CaLa4Te5 (I4/m) by r2SCAN+rVV10 -> reflection dip wavelength λ$_{dip}$ 510 nm, reflectivity at the dip wavelength 11 %
Pd$_{5}$PaLi$_{2}$ (No. 139) by r2SCAN -> reflection dip wavelength λ$_{dip}$ 410 nm, reflectivity at the dip wavelength 49 %
Ni$_{2}$Ca$_{2}$Ge$_{3}$ (No. 63) by r2SCAN -> reflection dip wavelength λ$_{dip}$ 480 nm, reflectivity at the dip wavelength 39 %
PtVTa$_{2}$N (No. 123) by r2SCAN -> reflection dip wavelength λ$_{dip}$ 650 nm, reflectivity at the dip wavelength 51 %
Sn$_{2}$Al$_{3}$IrY$_{3}$ (No. 189) by r2SCAN -> reflection dip wavelength λ$_{dip}$ 520 nm, reflectivity at the dip wavelength 45 %
rubidium-intercalated graphite (RbC$_{8}$) by r2SCAN -> reflection dip wavelength λ$_{dip}$ 470 nm, reflectivity at the dip wavelength 1 %
Zr3TiCu2 (P4mm) by r2SCAN -> reflection dip wavelength λ$_{dip}$ 610 nm, reflectivity at the dip wavelength 57 %
YZnAl3 (I4mm) by r2SCAN -> reflection dip wavelength λ$_{dip}$ 440 nm, reflectivity at the dip wavelength 57 %
BaNiSb2 (Cmcm) by r2SCAN+rVV10 -> reflection dip wavelength λ$_{dip}$ 400 nm, reflectivity at the dip wavelength 39 %
Mg5GaSn4 (P4/mmm) by r2SCAN -> reflection dip wavelength λ$_{dip}$ 480 nm, reflectivity at the dip wavelength 71 %
ordered Zr$_{0.5}$Ti$_{0.5}$Cu (No. 225) by r2SCAN -> reflection dip wavelength λ$_{dip}$ 510 nm, reflectivity at the dip wavelength 35 %
SnInPd$_{2}$Ba (No. 129) by r2SCAN -> reflection dip wavelength λ$_{dip}$ 670 nm, reflectivity at the dip wavelength 64 %
InZnPdTi (No. 216) by r2SCAN -> reflection dip wavelength λ$_{dip}$ 480 nm, reflectivity at the dip wavelength 36 %
Al$_{3}$Ga$_{4}$Zn$_{4}$ (No. 2) by r2SCAN -> reflection dip wavelength λ$_{dip}$ 650 nm, reflectivity at the dip wavelength 81 %
Au$_{3}$MgSr$_{2}$Ge$_{4}$ (No. 115) by r2SCAN -> reflection dip wavelength λ$_{dip}$ 440 nm, reflectivity at the dip wavelength 39 %
PdGe$_{2}$ (No. 64) by r2SCAN -> reflection dip wavelength λ$_{dip}$ 740 nm, reflectivity at the dip wavelength 58 %